Calculated properties

- NiPdCu₆ (space group P4/mmm, no. 123): DFT-r2SCAN mean Bader basin volume (Ni) 11.5 Å³, mean Bader basin volume (Pd) 15.4 Å³, mean Bader basin volume (Cu) 11.2 Å³
- Cu₂MgSnTe₄ (space group P4̄2m, no. 111), for T = 300 K: r²SCAN+rVV10 cubic forces at classical thermal displacements percent of harmonic 23, four phonon percent of heat carrying phonons scattering 20, tunnelling percent of conductivity 1
- SrZnCl4 (space group I41/a): r²SCAN+rVV10 lattice thermal conductivity in its best direction at 300 K by the Boltzmann equation in r2SCAN 1.57 W/(m K)
- KCr(CO3)2 (space group R-3): r²SCAN+U mean electron mass 4.20 electron masses
- La₅Cu₁₉P₁₂ (space group P6̄2m, no. 189): DFT-r2SCAN energy of formation -0.61 eV per atom
- Dy₄Ni₁₃C₄ (space group Cmmm, no. 65): DFT-r2SCAN states at the Fermi level per eV per atom of its element (Dy 5d) 0.25, states at the Fermi level per eV per atom of its element (Ni 3d) 0.52, states at the Fermi level per eV per atom of its element (C 2p) 0.24
- Ag₂MgCr₂O₈ (space group Amm2, no. 38): DFT-r2SCAN elastic constant (C44) 9.7 GPa, elastic constant (C55) 10.9 GPa, elastic constant (C66) 9.4 GPa
- Pd3Cu2Au8 (space group P2/m): DFT-r2SCAN reflectance (450 nm) 52 %, reflectance (550 nm) 59 %, reflectance (633 nm) 62 %, reflectance (650 nm) 63 %
- a-Si₀.₆₂Ca₀.₂₃B₀.₁₅O₁.₆₉₅: r²SCAN+rVV10 (remark: a learned potential made the glass) harmonic heat capacity (100 K) 0.290 J/(g K), harmonic heat capacity (150 K) 0.441 J/(g K), harmonic heat capacity (200 K) 0.564 J/(g K), harmonic heat capacity (250 K) 0.665 J/(g K), harmonic heat capacity (300 K) 0.749 J/(g K), harmonic heat capacity (400 K) 0.876 J/(g K)
- Ca2Ga3Si (space group Cm): DFT-r2SCAN energy of formation -0.49 eV per atom
- Fm-3m BaF2(111) on R-3m Al4C3(0001): r²SCAN+rVV10 with HSE06 band edges valence offset (film less substrate) -5.64 eV, conduction offset (film less substrate) 1.06 eV
- rhombohedral As(0001) deposited on orthorhombic Si₂N₂O(010): r²SCAN+rVV10 (remark: this method failed a lab check: work of separation) work of separation 0.60 J/m²